Simulation summary

MnCoNi4 [Pmm2], at 10 GPa by DFT-r2SCAN → longest center-to-vertex distance in the Mn coordination polyhedron 2.516 Å, ΔV/V -4.663 %